First-principles data

With DFT (r2SCAN), we obtain for Y3RhPt2In2Sn in Amm2, orthorhombic a distance to the convex hull of 0.0 meV atom⁻¹, a cohesive energy per atom of 5.21 eV per atom, a total DOS at the Fermi energy of 0.66 per eV per atom, a bare Sommerfeld coefficient of 13.95 mJ/(mol K²), a ρ_calc of 9.55 g/cm³ and an energy of formation including the spin-orbit interaction of -1.071 eV per atom.
Calculations on Rb3AgSn2Cl9 in P-3m1, trigonal with r²SCAN+rVV10 yield a distance to the convex hull of 82 meV atom⁻¹, a cohesive energy per atom of 3.21 eV per atom, a total DOS at the Fermi energy of 0.23 per eV per atom, a bare Sommerfeld coefficient of 8.2 mJ/(mol K²), a ρ_calc of 3.41 g/cm³ and an energy of formation including the spin-orbit interaction of -1.577 eV per atom.
Calculations on FeV2S4 in C2/m with DFT (r2SCAN) yield a distance to the convex hull of 26 meV atom⁻¹, a cohesive energy per atom of 4.72 eV per atom, a total DOS at the Fermi energy of 0.12 per eV per atom, a bare Sommerfeld coefficient of 2.03 mJ/(mol K²) and a ρ_calc of 4.08 g/cm³.
With DFT (r2SCAN), we obtain for CaAu6Ga4 in P-6 a distance to the convex hull of 55 meV atom⁻¹, a cohesive energy per atom of 3.43 eV per atom, a total DOS at the Fermi energy of 0.26 per eV per atom, a bare Sommerfeld coefficient of 6.6 mJ/(mol K²), a ρ_calc of 11.3 g/cm³ and an energy of formation including the spin-orbit interaction of -0.357 eV per atom.
Experimentally, NbN (cubic, Fm-3m) at ambient pressure has a linear thermal expansion coefficient of 10.1 10⁻⁶/K (293 to 1273 K) and a heat capacity of 45 J/(mol K). With DFT (PBEsol), we obtain for WC-type niobium nitride (NbN) (at 5 GPa) a lowest zone-center optical phonon frequency (negative if imaginary) of 539.1 cm⁻¹, a directionally averaged linear coefficient of thermal expansion (CTE) at 300 K of 3.841 ×10⁻⁶ K⁻¹, a CTE perpendicular to c at 300 K of 4.037 ×10⁻⁶ K⁻¹, an αc at 300 K of 3.449 ×10⁻⁶ K⁻¹, a mode-averaged Grüneisen parameter at T = 300 K of 1.454 and a molar heat capacity at constant pressure and 300 K of 36.12 J/(mol K).
With a learned potential, harmonic, on a structure that the potential relaxed and DFT didn't, we obtain for Mg4Nb2O9 in P-3c1 an upper-to-lower edge frequency ratio of the lowest phonon band gap (machine-learning potential, 1 if no gap) of 1, a MLIP zero-point energy E_ZPE of 74.1 meV atom⁻¹ and a harmonic lattice entropy at 298 K from ML force field phonons of 234 J/(mol K).
With r²SCAN+U, we obtain for SrMn2F6 in C2/m a Cv(50 K) of 49.5 J/(mol K), a Cv(100 K) of 110.7 J/(mol K), a Cv(200 K) of 175.5 J/(mol K), a Cv(298 K) of 198.9 J/(mol K), a Cv(600 K) of 217.8 J/(mol K) and a Cv(1000 K) of 222.3 J/(mol K).
With DFT (r2SCAN), we obtain for NbCrCo in Imma, orthorhombic a distance to the convex hull of 120 meV atom⁻¹, a cohesive energy per atom of 4.85 eV per atom, a total DOS at the Fermi energy of 0.98 per eV per atom, a bare Sommerfeld coefficient of 6.90 mJ/(mol K²) and a ρ_calc of 8.42 g/cm³.
Calculations on Sc6Cu5Zn in Cmmm, orthorhombic with DFT (r2SCAN) yield a distance to the convex hull of 3 meV atom⁻¹, a cohesive energy per atom of 4.05 eV per atom, a total DOS at the Fermi energy of 0.61 per eV per atom, a bare Sommerfeld coefficient of 17.2 mJ/(mol K²) and a ρ_calc of 5.25 g/cm³.
Calculations on CaRuRhB2 in I-4m2, tetragonal with DFT (r2SCAN) yield a distance to the convex hull of 42 meV atom⁻¹, a cohesive energy per atom of 5.78 eV per atom, a total DOS at the Fermi energy of 0.33 per eV per atom, a bare Sommerfeld coefficient of 3.85 mJ/(mol K²) and a ρ_calc of 5.79 g/cm³.
With DFT (r2SCAN), we obtain for Ti3Te3S in P21/m a distance to the convex hull of 89 meV atom⁻¹, a cohesive energy per atom of 4.40 eV per atom, a total DOS at the Fermi energy of 0.44 per eV per atom, a bare Sommerfeld coefficient of 7.28 mJ/(mol K²), a ρ_calc of 5.88 g/cm³ and an energy of formation including the spin-orbit interaction of -0.992 eV per atom.
Calculations on Y3In3TiS8 in R-3m with r²SCAN+rVV10 yield a vibrational entropy S_vib at T = 50 K of 82 J/(mol K), a vibrational entropy S_vib at T = 100 K of 202 J/(mol K), a vibrational entropy S_vib at T = 200 K of 399 J/(mol K), a vibrational entropy S_vib at T = 298 K of 534 J/(mol K), a vibrational entropy S_vib at T = 600 K of 786 J/(mol K) and a vibrational entropy S_vib at T = 1000 K of 975 J/(mol K).
With DFT (r2SCAN), we obtain for half-Heusler yttrium palladium bismuthide (YPdBi) a Cv(50 K) of 33.6 J/(mol K), a Cv(100 K) of 58.8 J/(mol K), a Cv(200 K) of 70.2 J/(mol K), a Cv(298 K) of 72.6 J/(mol K), a Cv(600 K) of 74.4 J/(mol K) and a Cv(1000 K) of 74.7 J/(mol K).
Calculations on La2RuIr3 in P6_3/mmc, hexagonal with DFT (r2SCAN) yield a distance to the convex hull of 43 meV atom⁻¹, a cohesive energy per atom of 6.54 eV per atom, a total DOS at the Fermi energy of 0.53 per eV per atom, a bare Sommerfeld coefficient of 7.44 mJ/(mol K²), a ρ_calc of 13.93 g/cm³ and an energy of formation including the spin-orbit interaction of -0.612 eV per atom.
With DFT (r2SCAN), we obtain for ordered Ga0.5Al0.5O in R-3m, rhombohedral a Cv(50 K) of 4.6 J/(mol K), a Cv(100 K) of 12.4 J/(mol K), a Cv(200 K) of 26.4 J/(mol K), a Cv(298 K) of 35.6 J/(mol K), a Cv(600 K) of 45.4 J/(mol K) and a Cv(1000 K) of 48.2 J/(mol K).
Calculations on BaPd3Te2 in C2/m with DFT (r2SCAN) yield a distance to the convex hull of 104 meV atom⁻¹, a cohesive energy per atom of 3.93 eV per atom, a total DOS at the Fermi energy of 0.47 per eV per atom, a bare Sommerfeld coefficient of 6.66 mJ/(mol K²), a ρ_calc of 8.05 g/cm³ and an energy of formation including the spin-orbit interaction of -0.777 eV per atom.